r2SCAN+rVV10 predicts that a lead iodide/antimony telluride van der Waals heterostructure has a binding energy of 10.72 meV/Å² and a spacing of 3.734 Å.

r2SCAN+rVV10 predicts that a MoTeS/palladium disulfide van der Waals heterostructure has a binding energy of 16.9 meV/Å², a spacing of 3.20 Å and an interface dipole of 0.123 eV.